Computed values

Crystal, Space group, Method, Result
Ag4Au4In, I4/mmm, DFT-r2SCAN, orbital-resolved DOS at EF for Ag 4d (eV⁻¹ per Ag atom) 0.046; orbital-resolved DOS at EF for Au 5d (eV⁻¹ per Au atom) 0.074; orbital-resolved DOS at EF for In 5s (eV⁻¹ per In atom) 0.12; orbital-resolved DOS at EF for In 5p (eV⁻¹ per In atom) 0.47
orthorhombic Sr2LaGa4, Immm, DFT-r2SCAN, orbital-resolved DOS at EF for Sr 4d (eV⁻¹ per Sr atom) 0.46; orbital-resolved DOS at EF for La 5d (eV⁻¹ per La atom) 0.86; orbital-resolved DOS at EF for La 4f (eV⁻¹ per La atom) 0.056; orbital-resolved DOS at EF for Ga 4s (eV⁻¹ per Ga atom) 0.007; orbital-resolved DOS at EF for Ga 4p (eV⁻¹ per Ga atom) 0.46
MnNiPd2, P4/mmm, DFT-r2SCAN, orbital-resolved DOS at EF for Mn 3d (eV⁻¹ per Mn atom) 0.24; orbital-resolved DOS at EF for Ni 3d (eV⁻¹ per Ni atom) 1.00; orbital-resolved DOS at EF for Pd 4d (eV⁻¹ per Pd atom) 0.34
tetragonal ZrNi4As2, P42/mnm, DFT-r2SCAN, orbital-resolved DOS at EF for Zr 4d (eV⁻¹ per Zr atom) 0.95; orbital-resolved DOS at EF for Ni 3d (eV⁻¹ per Ni atom) 0.84; orbital-resolved DOS at EF for As 4s (eV⁻¹ per As atom) 0.031; orbital-resolved DOS at EF for As 4p (eV⁻¹ per As atom) 0.28
trigonal Sc2HfIr2, P-3m1, DFT-r2SCAN, orbital-resolved DOS at EF for Sc 3d (eV⁻¹ per Sc atom) 0.46; orbital-resolved DOS at EF for Hf 5d (eV⁻¹ per Hf atom) 0.65; orbital-resolved DOS at EF for Ir 5d (eV⁻¹ per Ir atom) 0.13
tetragonal Mn4Co3Rh, I4/mmm, DFT-r2SCAN, orbital-resolved DOS at EF for Mn 3d (eV⁻¹ per Mn atom) 0.51; orbital-resolved DOS at EF for Co 3d (eV⁻¹ per Co atom) 0.58; orbital-resolved DOS at EF for Rh 4d (eV⁻¹ per Rh atom) 0.63